Computed values

Task: estimate the r2SCAN + SOC result for NiPt5 (space group C2/m, No. 12).
Answer: upper limit of the energy product 22 kJ/m³ and μ₀M_spin 0.33 T